Crystal  Symmetry  Theory  Remark  Result
LaBiCu<sub>2</sub>O<sub>2</sub>Te<sub>2</sub>  P4mm, No. 99  r²SCAN  has imaginary modes  frequency of the most unstable phonon mode -21 1/cm
Mn<sub>2</sub>ZrO<sub>6</sub>  C2/m, No. 12  r²SCAN+U  has imaginary modes  frequency of the most unstable phonon mode -135 1/cm; maximum phonon frequency 797 1/cm